orthorhombic Al$_{2}$CoSr [Cmcm] / PBEsol / unit cell volume (Z = 4) 321.9 Å³
alpha-SnO / r2SCAN+D3(BJ) / conventional cell volume (Z = 2) 68.86 Å³